Computed values

- Ga6AlN7 (C2/m): r2SCAN volume of the unit cell (28 atoms) 258.1 Å³, volume per atom 9.219 Å³
- orthorhombic RbKTa2Te2O12 (#44): HSE06 volume of the unit cell 539.6 Å³, number of formula units Z 2
- cubic TaMnRuAl (#216): LDA volume of the unit cell (16 atoms) 214.7 Å³
- orthorhombic UWB4 (#65): PBEsol volume of the unit cell (24 atoms) 245.9 Å³
- V4Mn5Al (P4/mmm): r2SCAN volume of the unit cell (10 atoms) 135.9 Å³, volume per atom 13.59 Å³
- rock-salt CuO: vdW-DF-C09 volume of the unit cell 73.47 Å³, number of formula units Z 4, volume per atom 9.184 Å³
- tetragonal CsBe4Bi3 (#123): r²SCAN+D4 volume of the unit cell 200.3 Å³, number of formula units Z 1
- hexagonal SrPdGa (#187): PBEsol volume of the unit cell 71.06 Å³, number of atoms in the cell 3
- tetragonal Rb2ZnSnTe4 (#121): HSE06 volume of the unit cell (16 atoms) 581.6 Å³
- orthorhombic LaYSeS2 (#36): r²SCAN+rVV10 volume of the unit cell (Z = 4) 504.6 Å³
- monoclinic Tm2Mo2C3 (#12): r2SCAN volume of the unit cell 199.9 Å³, number of atoms in the cell 14, volume per atom 14.28 Å³
- monoclinic SnMoO5 (#14): r²SCAN+rVV10 volume of the unit cell 336.3 Å³, number of atoms in the cell 28